DFT results

1. K₂TaSCl₅ in I4mm, keeping the Rb₂TaSCl₅ lattice: HSE06+BSE binding energy of the lowest direct exciton 1.920 eV, energy of the lowest bright exciton 2.302 eV
2. β-cristobalite SiO2 in I-42d, +1% uniaxial strain along [110]: HSE06+BSE binding energy of the lowest direct exciton 1.318 eV, refractive index at 589 nm with excitons 1.532 [measured: unstrained SiO2 (quartz, P3121): refractive index 1.544 (optical frequencies); unstrained SiO2 (α-quartz, P3121): exciton binding energy 0.6 eV (single crystal, approximate, absorption edge minus first exciton peak)]
3. AgNbO₃ in C2/m: HSE06+BSE binding energy of the lowest direct exciton 0.564 eV, reflectance at 589 nm 16.19 %, refractive index at 589 nm 2.347
4. MoH₃F₃ in R3m: G0W0+BSE binding energy of the lowest direct exciton 2.309 eV, energy of the lowest bright exciton 3.192 eV, refractive index at 589 nm with excitons 2.067
5. rock-salt CaO in Fm-3m, P = 4 GPa: HSE06+BSE binding energy of the lowest direct exciton 0.473 eV, energy of the lowest bright exciton 5.197 eV, refractive index at 589 nm with excitons 2.038 [measured: CaO (Fm-3m) at ambient pressure: refractive index 1.838 (free lime in clinker)]
6. Tl2SeSO5 in P1: G0W0+BSE binding energy of the lowest direct exciton 1.128 eV, energy of the lowest bright exciton 4.469 eV, refractive index at 589 nm with excitons 1.962
7. ordered BCl₁.₅I₁.₅ in P-6, P = 1 GPa: G0W0+BSE binding energy of the lowest direct exciton 1.798 eV, energy of the lowest bright exciton 3.996 eV, refractive index at 589 nm with excitons 1.889
8. KAsF₄ in C2: HSE06+BSE binding energy of the lowest direct exciton 2.236 eV, energy of the lowest bright exciton 4.115 eV, refractive index at 589 nm with excitons 1.620
9. KBrF₂ in R-3m: HSE06+BSE binding energy of the lowest direct exciton 3.551 eV, energy of the lowest bright exciton 3.289 eV
10. GdOCl in P4/nmm, -3% [001] uniaxial strain: HSE06+BSE (remark: doubtful) binding energy of the lowest direct exciton 0.862 eV, energy of the lowest bright exciton 5.305 eV, refractive index at 589 nm with excitons 2.033
11. rhombohedral NaN₃: G0W0+BSE binding energy of the lowest direct exciton 4.007 eV, energy of the lowest bright exciton 7.405 eV, refractive index at 589 nm with excitons 1.571 [measured: refractive index 1.38 (in the basal plane)]
12. AlO in Imm2, keeping the GaO lattice: HSE06+BSE binding energy of the lowest direct exciton 1.028 eV, energy of the lowest bright exciton 2.642 eV, refractive index at 589 nm with excitons 2.544
13. KrF₃ in P2₁/c: HSE06+BSE binding energy of the lowest direct exciton 3.817 eV, energy of the lowest bright exciton 3.054 eV
14. HfO₂ in C2/m, keeping the TiO₂ lattice: HSE06+BSE binding energy of the lowest direct exciton 0.679 eV, refractive index at 589 nm with excitons 2.068 [measured: unstrained HfO2 (phase not stated): refractive index 1.95 (infrared)]
15. palmierite-type Ba₃Nb₂O₈, biaxially strained by -3% in the (10-10) plane, cell otherwise fixed: HSE06+BSE binding energy of the lowest direct exciton 1.203 eV, energy of the lowest bright exciton 5.294 eV, refractive index at 589 nm with excitons 2.016
16. ZnSiO3 in Amm2, on the lattice of ZnGeO3: G0W0+BSE binding energy of the lowest direct exciton 0.809 eV, refractive index at 589 nm with excitons 1.634 [measured: unstrained ZnSiO3 (amorphous): refractive index 1.65 (at 589 nm)]
17. Sr₃Ga₃Ge₂TaO₁₄ in P321: HSE06+BSE binding energy of the lowest direct exciton 0.782 eV, energy of the lowest bright exciton 4.655 eV, refractive index at 589 nm with excitons 1.936
18. ZrSnS₄ in I-4: G0W0+BSE binding energy of the lowest direct exciton 0.409 eV, energy of the lowest bright exciton 2.852 eV, refractive index at 589 nm with excitons 2.452
19. CF₂OS in P2₁/c, ε_biax = -2.25% in the (010) plane: HSE06+BSE binding energy of the lowest direct exciton 3.489 eV
20. He in P6₃/mmc, P = 1.5 GPa: HSE06+BSE binding energy of the lowest direct exciton 5.330 eV, energy of the lowest bright exciton 16.26 eV, refractive index at 589 nm with excitons 1.179
21. K₂SnF₆ in P-31m: HSE06+BSE binding energy of the lowest direct exciton 3.109 eV, energy of the lowest bright exciton 5.429 eV, refractive index at 589 nm with excitons 1.463
22. NaScW₂O₈ in P-3m1, keeping the NaAlW₂O₈ lattice: HSE06+BSE binding energy of the lowest direct exciton 1.378 eV, energy of the lowest bright exciton 4.555 eV, onset of strong absorption (10 per μm) 4.731 eV, reflectance at 589 nm 10.84 %, refractive index at 589 nm 1.982
23. Kr in Fm-3m, P = 4 GPa: HSE06+BSE binding energy of the lowest direct exciton 0.970 eV, energy of the lowest bright exciton 8.052 eV, refractive index at 589 nm with excitons 1.687 [measured: Kr (solid, Fm-3m) at ambient pressure: exciton binding energy 1.5 eV (Frenkel exciton ground state), refractive index 1.367 (at 589 nm, 67 K)]
24. cubic KMnCl₃, ε_biax = -2% in the (111) plane: G0W0+BSE binding energy of the lowest direct exciton 1.152 eV, energy of the lowest bright exciton 5.636 eV, refractive index at 589 nm with excitons 1.719